Calculations on the HfC/β-Ga$_{2}$O$_{3}$($\bar{2}$01) contact with DFT-r2SCAN yield an interface energy of -2.62 J/m². Calculations on TiHfN$_{2}$H$_{2}$ in P4mm with DFT (LDA) yield a calculated band gap of 0.00 eV. With r2SCAN+rVV10, we obtain for Y$_{2}$SeS$_{2}$ in Immm (calculated at 300 K) a v$_{median}$ of heat carriers along the axis of largest κ of 2.1 km s⁻¹ and a median heat-carrier lifetime in the most thermally conductive direction of 14 ps. With TM, we obtain for InGe in Fd-3m an atomic volume of 21.3 A^3/atom. With DFT (LDA), we obtain for CrNi3Te4 in R3m (spins parallel) an electronic density of states near the Fermi level (within about 0.4 eV) of 0.779 states/eV per atom, a spin polarisation of the electronic states near the Fermi level of -10.29 % and a largest atomic spin magnetic moment of 1.181 μB. Calculations on the (100) surface of CsRb2MgBr5 in Immm (5.2 Å film) with DFT (LDA) (remark: doubtful: it includes the strain energy of another functional's geometry) yield a surface energy per unit area of 0.17 J/m². With r2SCAN+rVV10, we obtain for a-ZrO$_{2}$–GeO$_{2}$–HfO$_{2}$ (90 mol% ZrO$_{2}$, 5 mol% GeO$_{2}$, 5 mol% HfO$_{2}$) (remark: a learned potential made the glass) a mean Z*_Ge of 3.90 e, a mean Z*_Hf of 4.92 e, a mean Z*_O of -2.55 e and a mean Z*_Zr of 5.17 e. Calculations on In$_{2}$Cu$_{3}$Sc$_{2}$ in R$\bar{3}$m with MACE-MPA-0 (machine-learned potential) yield a lowest optical phonon frequency at Γ (imaginary shown as negative) of 59.51 cm-1. With DFT-r2SCAN, we obtain for La2Au4ZnGe3 in P-4m2 a N(E$_{F}$) of 0.36 per eV per atom. With DFT-HSE06, we obtain for O 1s core-level photoemission in WO$_{3}$ in P$\bar{4}$2$_{1}$m a binding energy relative to the valence band maximum of 527.02 eV. Calculations on Al$_{3}$NiCa in Pnma with DFT-r2SCAN yield a C$_{11}$ of 147 GPa, a C$_{12}$ of 39.4 GPa, a C$_{13}$ of 43.0 GPa, a C$_{22}$ of 149 GPa, a C$_{23}$ of 60.0 GPa and a C$_{33}$ of 145 GPa. With r2SCAN+rVV10, we obtain for InLaTe$_{2}$ in Amm2 an absolute value of the nuclear quadrupole coupling constant of indium of 254 MHz and a maximum indium nuclear quadrupole resonance (NQR) frequency of 41.9 MHz. With DFT-r2SCAN, we obtain for BaZn2F7 in P21/c a net magnetic moment μ of 0.10 μB per atom. Calculations on Pt$_{7}$Ni$_{9}$ in R$\bar{3}$m with DFT-r2SCAN yield an atomic volume of 13.1 A^3/atom. Calculations on Ni3AuSn2Sb in P1 with DFT-r2SCAN yield a calculated band gap of 0.00 eV. With DFT-r2SCAN, we obtain for Ga$_{9}$Rh$_{2}$Sr$_{3}$ in Immm a L* value of 78, an a* of 0.00, a CIELAB b* of 3 and a C*$_{ab}$ of 3. With DFT-r2SCAN, we obtain for Sn$_{2}$Pt$_{3}$Rh$_{3}$ in Pmmm a Fermi-level density of states g(E$_{F}$) in the presence of SOC of 0.57 per eV per atom. Calculations on TiRhIn in P-62m with DFT-r2SCAN yield a N_3d(E$_{F}$) of Ti in states/(eV·Ti atom) of 0.64, a N_4d(E$_{F}$) of Rh in states/(eV·Rh atom) of 0.16, a N_5s(E$_{F}$) of In in states/(eV·In atom) of 0.007 and a N_5p(E$_{F}$) of In in states/(eV·In atom) of 0.19. Calculations on AgDySe$_{2}$ in I4$_{1}$md with r2SCANh (remark: without LO-TO splitting) yield a highest optical phonon frequency at Γ of 186 cm-1. With DFT-r2SCAN, we obtain for ScNaAs$_{2}$O$_{7}$ in C2 (remark: without LO-TO splitting) a highest optical phonon frequency at Γ of 918 cm-1. Calculations on γ′-Ni3Al in Pm-3m (+3.6% biaxial strain in the (110) plane) with EAM (force field) yield a lowest optical phonon frequency at Γ (imaginary shown as negative) of 192.7 cm-1. With DFT-r2SCAN, we obtain for the 119Sn Mössbauer spectrum of Y3Rh4Sn in R-3m a Sn isomer shift δ (vs. CaSnO$_{3}$ or SnO$_{2}$) of 1.50 mm/s, a Sn quadrupole splitting of 0.08 mm/s, a Sn-site V$_{zz}$ of -0.93 ×10²¹ V/m² and a tin electric field gradient (EFG) asymmetry parameter of 0.00. With r2SCAN+rVV10, we obtain for hexagonal C(0001) grown on tetragonal KAgO(110) a minimum distance across the interface d$_{min}$ of 3.18 Å and an interface dipole of 0.992 eV. Calculations on Ni5Ir2Ga in Fmmm with DFT-r2SCAN yield a Ga-site V$_{zz}$ of -3.14 ×10²¹ V/m², a gallium electric field gradient (EFG) asymmetry parameter of 0.72, an absolute value of the nuclear quadrupole coupling constant of gallium of 13.0 MHz and a maximum gallium nuclear quadrupole resonance (NQR) frequency of 7.03 MHz.